Calculated properties

When 1T-titanium(IV) selenide [P-3m1] is calculated with B3LYP (remark: it relaxed far from the starting structure), the unit cell volume (Z = 1) is 102.5 Å³.
We ran revPBE+D3(BJ) on Ag5PS4I2 [Amm2] and found that its unit cell volume (24 atoms) is 551.2 Å³.